hexagonal Hf₆Zr₂Mn in P-62m; r2SCAN; sizes of spin moments (with spin-orbit coupling, Mn): 3.72 μB
triclinic Ir₄Pt₆Ni₂CuAu₃ in P1; PBEsol; energy of formation: 0.08 eV/atom